MgSeTeZn (R3m), neutral v_Zn, Zn-rich | r2SCAN+rVV10 | unrelaxed formation energy: 3.23 eV
YScSn2 intermetallic (Amm2) | DFT (PBEsol) (remark: without LO-TO splitting) | top optical phonon: 203 cm⁻¹
Na2MnTiS4 (P2/m), at 300 K | DFT (r2SCAN) | frequency below which heat is carried in 100 nm grains (50%): 79 cm-1 | frequency below which heat is carried in 100 nm grains (90%): 196 cm-1
AuGaS2 (Cc) | DFT (r2SCAN) (remark: signs depend on the cell's orientation) | Pockels coefficient (r31): -0.45 pm/V | Pockels coefficient (r62): -0.42 pm/V | Pockels coefficient (r33): -0.14 pm/V | Pockels coefficient (r11): -0.13 pm/V
Au5In2Al intermetallic (Cm) | DFT (r2SCAN) | width of hyperbolic range: 0.00 eV | mean interband ε2 from 800 to 2500 nm: 63
Y2ZrS5 (yttrium zirconium sulfide) (Pnma) | DFT (r2SCAN) | electron Frohlich coupling: 1.16 | electron polaron binding: 46 meV | electron polaron mass: 0.98 m_e | hole Frohlich coupling: 0.992 | hole polaron binding: 39 meV | hole polaron mass: 0.70 m_e
Ba2LaPd9 intermetallic (R-3m) | DFT (r2SCAN) | field gradient Vzz (Ba): -0.51 ×10²¹ V/m² | field gradient's asymmetry (Ba): 0.00 | quadrupole coupling size (Ba): 2.93 MHz | highest NQR line (Ba): 1.47 MHz | field gradient Vzz (La): 14.6 ×10²¹ V/m² | field gradient's asymmetry (La): 0.00
4H-carborundum (P63mc), As_Si-O_i pair | hybrid DFT (HSE06) (remark: shallow levels aren't counted) | highest stable charge: 1 e | lowest stable charge: -1 e
SnSe3 (tin selenide) (P21/m) | optB86b-vdW | net moment: 0.00 μB per atom
ordered YMg0.75Cd0.25 (P4/mmm) | DFT (r2SCAN) | interband ε2 (3 eV): 9.9 | interband ε2 (5 eV): 6.0
ScWN3 (R3c) | DFT (r2SCAN) | refractive indices for light polarised (across c): 3.521 | refractive indices for light polarised (along c): 3.006
Sc2FePdC (scandium iron palladium carbide) (P4/mmm) | DFT (r2SCAN) | electrons per atom (filled shells, C 2p): 3.6 | band centre from the Fermi level (filled shells, C 2p): -3.42 eV